Computed values

r2SCAN+rVV10 run on Rb2CaZnAs2 (Ibam) finished: conduction-band effective mass = 0.20 mₑ
r2SCAN shifted to the HSE06 gap+SOC run on ordered Rb0.25K0.5Li0.25Pb (Cmcm) finished: calculated absorption onset energy minus bandgap = 0.15 eV, direct absorption onset at α = 10 μm⁻¹ = 1.04 eV, absorption coefficient at 589 nm from direct transitions = 42 per μm, ideal PCE at 0.5 μm absorber thickness (direct transitions only) = 12.3 %
HSE06 run on Sc7Cl10 (C2/m) finished: largest magnitude of the magnetisation integrated over one Sc-centred atomic sphere = 0.30 μB
PBE0-1/3 run on Mg2Cd4Se2S3Te (Cm), [100]–[010] shear strain: +5.4% finished: calculated electronic band gap = 2.97 eV